DFT results

| compound | symmetry | theory | result |
|---|---|---|---|
| SrCaGe | Pnma | r²SCAN | upper limit of the phonon spectrum 212 1/cm; maximum ωLO(Γ) 209 1/cm; average phonon frequency ⟨ω⟩ 126 1/cm; ΘD from the first moment of the phonon DOS 241 K; largest gap in the phonon spectrum 10 1/cm; E_ZPE 23.4 meV/atom |
| Fe3Al2B2 | Cmmm | r²SCAN | upper limit of the phonon spectrum 900 1/cm; average phonon frequency ⟨ω⟩ 363 1/cm; ΘD from the first moment of the phonon DOS 697 K; largest gap in the phonon spectrum 112 1/cm; E_ZPE 67.6 meV/atom; constant-volume specific heat (Cv, 298 K) 0.551 kJ/(kg K) |